Within DFT-PBEsol, GaAlZnSe$_{4}$ [I$\bar{4}$, no. 82] is found to have a direction-averaged optical dielectric constant of 7.241, a linear CTE α$_{avg}$ (300 K) of 8.012 ppm/°C, a mean Gruneisen parameter ⟨γ⟩ (300 K) of 0.624, a C$_{P}$(T = 300 K) of 163.10 J/(mol K), a S(298.15 K) of 242.69 J/(mol K) and a long-wavelength refractive index n$_{∞}$ averaged over polarisation directions of 2.691.

Within DFT (r2SCAN), GaCuNiCo [F$\bar{4}$3m, no. 216] is found to have an energy above the convex hull of 86 meV/atom, a cohesive energy E$_{c}$ of 4.14 eV atom⁻¹, a DOS at the Fermi level of 0.40 per eV per atom, an unrenormalized Sommerfeld coefficient γ$_{0}$ of 3.72 mJ/(mol K²) and a density of 9.01 g/cm3.

monoclinic Co$_{2}$NiSe$_{4}$ was studied in PBEsol+DMFT, where its electronic specific-heat coefficient γ equals 14.609 mJ/(mol K²).

Sc$_{2}$SbTe [P6$_{3}$/mmc, no. 194] was studied in r2SCAN+rVV10, where its S$_{vib}$(50 K) equals 15.6 J/(mol K), its S$_{vib}$(100 K) equals 50.4 J/(mol K), its S$_{vib}$(200 K) equals 106.0 J/(mol K), its S$_{vib}$(298 K) equals 142.8 J/(mol K), its S$_{vib}$(600 K) equals 210.8 J/(mol K) and its S$_{vib}$(1000 K) equals 261.2 J/(mol K).

Ni$_{4}$AgCa [I$\bar{4}$m2, no. 119] was studied in PBEsol+DMFT, where its electronic specific-heat coefficient γ equals 23.976 mJ/(mol K²).

Within DFT (r2SCAN), CuAgSe$_{2}$ [C2/m, no. 12] is found to have an energy above the convex hull of 12 meV/atom, a cohesive energy E$_{c}$ of 3.10 eV atom⁻¹, a DOS at the Fermi level of 0.24 per eV per atom, an unrenormalized Sommerfeld coefficient γ$_{0}$ of 2.20 mJ/(mol K²) and a density of 6.61 g/cm3.

HfYbP$_{2}$ [R$\bar{3}$m, no. 166] was studied in DFT (r2SCAN), where its energy above the convex hull equals 0.0 meV/atom, its cohesive energy E$_{c}$ equals 5.39 eV atom⁻¹, its DOS at the Fermi level equals 0.39 per eV per atom, its unrenormalized Sommerfeld coefficient γ$_{0}$ equals 3.68 mJ/(mol K²), its density equals 8.67 g/cm3 and its formation enthalpy with spin-orbit coupling equals -1.610 eV atom⁻¹.

CaCuN [P42/mmc] was studied in DFT (r2SCAN), where its S$_{vib}$(50 K) equals 5.1 J/(mol K), its S$_{vib}$(100 K) equals 20.7 J/(mol K), its S$_{vib}$(200 K) equals 52.2 J/(mol K), its S$_{vib}$(298 K) equals 76.2 J/(mol K), its S$_{vib}$(600 K) equals 123.6 J/(mol K) and its S$_{vib}$(1000 K) equals 160.5 J/(mol K).

Within DFT (r2SCAN), MnNaP [P4/nmm, no. 129] is found to have a S$_{vib}$(50 K) of 5.7 J/(mol K), a S$_{vib}$(100 K) of 24.6 J/(mol K), a S$_{vib}$(200 K) of 61.8 J/(mol K), a S$_{vib}$(298 K) of 88.2 J/(mol K), a S$_{vib}$(600 K) of 138.3 J/(mol K) and a S$_{vib}$(1000 K) of 176.1 J/(mol K).

AmSi2 [I41/amd] was studied in DFT (r2SCAN), where its energy above the convex hull equals 0.0 meV/atom, its cohesive energy E$_{c}$ equals 4.44 eV atom⁻¹, its DOS at the Fermi level equals 0.27 per eV per atom, its unrenormalized Sommerfeld coefficient γ$_{0}$ equals 1.95 mJ/(mol K²), its density equals 8.52 g/cm3 and its formation enthalpy with spin-orbit coupling equals -0.597 eV atom⁻¹.

Ca$_{8}$Mg$_{8}$NO$_{32}$As$_{7}$F$_{8}$ [C2, no. 5] was studied in r2SCAN, harmonic, at constant volume, where its harmonic heat capacity C$_{V}$ at 298 K (r2SCAN) equals 1178 J/(mol K).

hafnium disilicide (HfSi$_{2}$) [P6$_{2}$22, no. 180] was studied in a learned potential, quasi-harmonic to first order, at constant pressure, on a structure that the potential relaxed and DFT didn't, where its constant-pressure heat capacity at 300 K from a machine-learning potential equals 69.0 J/(mol K). In experiments on HfSi2 (Cmcm), the heat capacity is 66.53 J/(mol K) (298.15 K).

MgAg2SiS4 [I-4] was studied in DFT (r2SCAN), where its lowest zone-centre optic mode frequency (negative when imaginary) equals 30.96 cm⁻¹, its linear CTE α$_{avg}$ (300 K) equals 5.836 ppm/°C, its mean Gruneisen parameter ⟨γ⟩ (300 K) equals 0.658, its C$_{P}$(T = 300 K) equals 176.32 J/(mol K) and its S(298.15 K) equals 255.44 J/(mol K).

tetragonal rutile vanadium dioxide (VO2) was studied in PBEsol+DMFT, where its electronic specific-heat coefficient γ equals 21.453 mJ/(mol K²).

Within PBEsol+DMFT, the (001) surface plane of CoZrHfAs [P2$_{1}$/m, no. 11] (14.0 Å thin film) is found to have an electronic specific-heat coefficient γ of 10.168 mJ/(mol K²).

Al$_{3}$Nb$_{2}$ [Fdd2, no. 43] was studied in PBEsol+DMFT, where its electronic specific-heat coefficient γ equals 7.650 mJ/(mol K²).